Formula, Symmetry, Theory, Remark, Second-harmonic coefficient (d22) [pm/V], Second-harmonic coefficient (d33) [pm/V], Second-harmonic coefficient (d31) [pm/V]
ZrSeS, P3m1, DFT-r2SCAN, signs depend on the cell's orientation, 68.8, -19.3, 14.6